With CHGNet 0.3.0 (machine-learned potential), we obtain for CoOsF₆ (cobalt osmium fluoride) [R3̄] a cell volume (hexagonal axes) of 326.0 Å³, a number of atoms in the cell of 24 and a volume per atom of 13.59 Å³.
With DFT-r2SCAN, we obtain for TlCrSe₂ (thallium chromium selenide) [R3m] a unit cell volume (hexagonal axes, 12 atoms) of 283.2 Å³ and a volume per atom of 23.60 Å³.
With DFT-r2SCAN, we obtain for Ti₉S₁₈H [P3m1] a conventional cell volume of 552.2 Å³ and a number of atoms in the cell of 28.
With MACE-MPA-0 (machine-learned potential), we obtain for Mg₃CaH₄N₄ [P2] a volume of the conventional unit cell of 131.4 Å³ and a number of formula units Z of 1.
With DFT-PBEsol, we obtain for intermetallic Ni₃AgAl₄ [Cmmm] a volume of the unit cell (Z = 2) of 203.5 Å³.
Calculations on CO₂ [P6₂22] with DFT-PBE yield a volume of the conventional unit cell of 75.08 Å³ and a number of atoms in the cell of 9.
With r2SCAN+rVV10, we obtain for SbPO₄ [P2₁/m] a volume of the conventional unit cell of 161.4 Å³ and a number of formula units Z of 2.
Calculations on intermetallic ReAl [P4/nmm] with DFT-r2SCAN yield a unit cell volume of 56.44 Å³ and a number of formula units Z of 2.
With r2SCAN+D4, we obtain for S8O [P21] a unit-cell volume of 438.3 Å³ and a number of atoms in the cell of 18.
With r2SCAN+SOC, we obtain for NbW₂VC₄ (niobium tungsten vanadium carbide) [Cmm2] a volume of the unit cell of 166.9 Å³ and a number of atoms in the cell of 16.
With PET-OMAD-S (machine-learned potential), we obtain for Ti2In2P [R-3m] a volume of the conventional unit cell (hexagonal axes) of 290.6 Å³ and a number of atoms in the cell of 15.
Calculations on CdHgSe₂ (cadmium mercury selenide) [I4̄2d] with DFT-HSE06 yield a unit-cell volume of 467.8 Å³ and a number of formula units Z of 4.
With r2SCAN+U, we obtain for FeAsO₄ [P3₁21] a volume of the conventional unit cell (Z = 3) of 265.1 Å³ and a volume per atom of 14.73 Å³.
Calculations on M'-TaYO₄ [P2/c] with DFT-PBEsol yield a conventional cell volume (Z = 2) of 145.1 Å³.
With DFT-PBE, we obtain for LaRh2Ga3 [P6/mmm] a unit cell volume of 328.9 Å³, a number of formula units Z of 3 and a volume per atom of 18.27 Å³.
Calculations on intermetallic Ti₆PtIn [Pm3̄] with DFT-r2SCAN yield a conventional cell volume (Z = 1) of 134.3 Å³.